## Al$_5$Ni$_2$Ca (Immm)
DFT (r2SCAN) results
states at the Fermi level per eV per atom of its element (Ca 3d): 0.26
states at the Fermi level per eV per atom of its element (Ni 3d): 0.32
states at the Fermi level per eV per atom of its element (Al 3p): 0.27